r2SCAN+U gives Ba1 Mn2 O5 Sr1 (space group P4/mmm, No. 123) a cell volume V (9 atoms) of 118.4 Å³.
MACE-MPA-0 (machine-learned potential) gives C1 In1 O1 Y1 (space group P6$_{3}$mc, No. 186) a cell volume V (8 atoms) of 131.8 Å³.
GGA-PBEsol predicts that Ir5 Mo1 (space group Cmmm, No. 65) has a cell volume V of 170.3 Å³ and a number of atoms in the cell of 12.
GGA-PBEsol gives C1 Ca2 Ir1 Zn1 (space group P4/mmm, No. 123) a cell volume V of 96.63 Å³ and a number of formula units Z of 1.
PET-OMat-S (machine-learned potential) predicts that Ga1 In3 Se4 (space group I-42m, No. 121) has a cell volume V (16 atoms) of 446.6 Å³.
GGA-PBE predicts that O4 Ti1 V1 (space group Pc, No. 7) has a cell volume V of 125.1 Å³, a number of atoms in the cell of 12 and a volume per atom of 10.42 Å³.
GGA-PBE gives LaB12 (space group Fm-3m) a cell volume V of 443.6 Å³ and a number of atoms in the cell of 52.
GFN1-xTB (tight binding) gives Ge5Sn (space group Imm2) a cell volume V of 304.8 Å³ and a number of atoms in the cell of 12.
AM05 gives Ti2CS (space group P63/mmc) a cell volume V of 96.40 Å³, a number of formula units Z of 2 and a volume per atom of 12.05 Å³.
r2SCAN+rVV10 predicts that ZnHfB4C16N16 (space group P-3m1) has a cell volume V of 567.3 Å³ and a number of formula units Z of 1.
r2SCAN+rVV10 gives Mo1 Re1 S1 Te3 (space group P3m1, No. 156) a cell volume V of 142.9 Å³ and a number of atoms in the cell of 6.
r2SCAN+rVV10 predicts that Ge1 Mg4 Pd4 Sb3 (space group P-43m, No. 215) has a cell volume V (Z = 1) of 239.9 Å³.